{"compound": "Ba5MgSc2W2O15", "space_group": "R-3m", "method": "DFT-HSE06", "unit cell volume (hexagonal axes, Z = 3) [Å³]": 1025}
{"compound": "Zn3Sr2", "space_group": "Immm, No. 71", "method": "DFT-r2SCAN", "conventional cell volume [Å³]": 263.2, "number of atoms in the cell": 10, "volume per atom [Å³]": 26.32}
{"compound": "Zn2SSe", "space_group": "P3m1", "method": "DFT-r2SCAN", "unit cell volume [Å³]": 84.65, "number of formula units Z": 1}
{"compound": "Ga2Sb4N3P3", "space_group": "P3m1, No. 156", "method": "GAM", "unit cell volume [Å³]": 269.4, "number of formula units Z": 1}
{"compound": "Re2Hf", "space_group": "P63/mmc, No. 194", "method": "PET-MAD-S 1.6 (machine-learned potential)", "unit-cell volume [Å³]": 203.6, "number of formula units Z": 4}
{"compound": "Re2WMoO12", "space_group": "P4mm", "method": "DFT-PBE", "unit cell volume [Å³]": 221.3, "number of formula units Z": 1}
{"compound": "NaAu (sodium auride)", "space_group": "Fm-3m, No. 225", "method": "DFT-r2SCAN", "volume of the unit cell (8 atoms) [Å³]": 206.0, "volume per atom [Å³]": 25.75}
{"compound": "WPtNi", "space_group": "I4mm", "method": "r2SCAN+rVV10", "cell volume V (Z = 2) [Å³]": 81.80}
{"compound": "Cu2TeBr", "space_group": "P4mm, No. 99", "method": "DFT-r2SCAN", "unit cell volume [Å³]": 97.60, "number of atoms in the cell": 4}
{"compound": "InCoMn2", "space_group": "F-43m, No. 216", "method": "DFT-r2SCAN", "remark": "not the ground state", "unit cell volume (Z = 4) [Å³]": 234.9, "volume per atom [Å³]": 14.68}
{"compound": "Ca5TeSe4", "space_group": "I4/mmm, No. 139", "method": "vdW-DF-cx", "unit cell volume [Å³]": 534.4, "number of formula units Z": 2}
{"compound": "PbCaSe2", "space_group": "P4/mmm, No. 123", "method": "PET-OMAD-S (machine-learned potential)", "unit cell volume [Å³]": 108.2, "number of formula units Z": 1, "volume per atom [Å³]": 27.06}
{"compound": "CoCu2Al4", "space_group": "C2/m", "method": "EAM (force field)", "remark": "doubtful: it relaxed to a cell whose proportions differ from the given one's by over 8%", "unit cell volume (Z = 2) [Å³]": 204.3}
{"compound": "AlW", "space_group": "P4/nmm, No. 129", "method": "OFR2", "volume of the conventional unit cell [Å³]": 60.84, "number of formula units Z": 2, "volume per atom [Å³]": 15.21}
{"compound": "Mo3S3I", "space_group": "R-3", "method": "DFT-r2SCAN", "cell volume V (hexagonal axes) [Å³]": 877.4, "number of formula units Z": 6}
{"compound": "Nb2BiGe2Sb", "space_group": "P4mm, No. 99", "method": "DFT-PBEsol", "unit cell volume [Å³]": 115.7, "number of formula units Z": 1}
{"compound": "Zr2Cs5I2F11", "space_group": "I4/mmm, No. 139", "method": "DFT-r2SCAN", "unit cell volume [Å³]": 1146, "number of formula units Z": 2, "volume per atom [Å³]": 28.66}
{"compound": "SrZnO2 (strontium zincate)", "space_group": "Pnma, No. 62", "method": "r2SCANh", "volume of the unit cell [Å³]": 218.7, "number of atoms in the cell": 16}
{"compound": "Be2NaKF6", "space_group": "P-1, No. 2", "method": "r2SCAN+rVV10", "cell volume (20 atoms) [Å³]": 275.6, "volume per atom [Å³]": 13.78}
{"compound": "S2Cl2 (disulphur dichloride)", "space_group": "Fdd2, No. 43", "method": "r2SCAN+rVV10", "cell volume V [Å³]": 1692, "number of atoms in the cell": 64}
{"compound": "TiWV2", "space_group": "Fm-3m, No. 225", "method": "PET-OMat-S (machine-learned potential)", "volume of the conventional unit cell (Z = 4) [Å³]": 237.8}
{"compound": "Cr2AgScO8", "space_group": "I-4m2, No. 119", "method": "DFT-HSE06", "unit cell volume [Å³]": 300.4, "number of atoms in the cell": 24, "volume per atom [Å³]": 12.52}
{"compound": "HfCa2O4", "space_group": "I4/mmm, No. 139", "method": "DFT (LDA)", "volume of the conventional unit cell (Z = 2) [Å³]": 190.2}
{"compound": "cubic rubidium silicofluoride", "method": "RPBE", "unit-cell volume (Z = 4) [Å³]": 719.0}